Formula & Symmetry & Method & Remark & Result \\
\hline
S2Sn & No. 60 & rSCAN & - & cell volume V (12 atoms) 268.2 Å³ \\
PtSSe & No. 10 & r²SCAN+D3(BJ) & - & unit cell volume 246.8 Å³; number of formula units Z 4 \\
TiIn & P4/mmm & DFT (PBEsol) & - & unit cell volume (2 atoms) 36.83 Å³; volume per atom 18.42 Å³ \\
fcc Nb & - & GFN1-xTB (tight binding) & - & conventional cell volume 76.54 Å³; number of atoms in the cell 4 \\
Ag2AuIn6Pd & No. 3 & r2SCAN meta-GGA & - & unit-cell volume (Z = 1) 225.8 Å³ \\
Y5ScMg4 & P4/mmm & r2SCAN meta-GGA & - & unit cell volume (Z = 1) 280.7 Å³; volume per atom 28.07 Å³ \\
MoSiC2 & P3m1 & PET-OMat-S (machine-learned potential) & - & cell volume (Z = 1) 46.45 Å³; volume per atom 11.61 Å³ \\
HfUN2 & P4/mmm & MACE-MPA-0 (machine-learned potential) & - & cell volume V 52.59 Å³; number of formula units Z 1 \\
AgBGeS4 & No. 82 & DFT (PBEsol) & - & cell volume 271.3 Å³; number of atoms in the cell 14 \\
FeNb3Zr2 & No. 166 & MACE-MPA-0 (machine-learned potential) & doubtful: it relaxed to a cell whose proportions differ from the given one's by over 8% & cell volume (hexagonal axes, 18 atoms) 338.3 Å³ \\
Al2FeLaO6 & No. 123 & DFT (PBE) & - & unit-cell volume 104.1 Å³; number of atoms in the cell 10 \\
Bi2Te3 & No. 43 & DFT (PBEsol) & - & volume of the conventional unit cell 1369 Å³; number of atoms in the cell 40 \\